First-principles data

Task: estimate the HSE06+D3(BJ) result for gold difluoride in Cmce (uniaxial [001] strain of +2%).
Answer: volume per atom 16.2 Å³/atom